Calculated properties

r2SCAN meta-GGA predicts that Cs3BS3 (#14) has a unit cell volume of 993.4 Å³ and a number of formula units Z of 4.
r2SCAN meta-GGA predicts that Mn3PN4 (#121) has a unit cell volume (Z = 2) of 173.9 Å³ and a volume per atom of 10.87 Å³.